Simulation summary

[TM] orthorhombic SnGe2C4Si (Ama2) (remark: doubtful: it includes the strain energy of another functional's geometry): relative energy E_rel (reference: I-4 ordering) = 28.24 meV per atom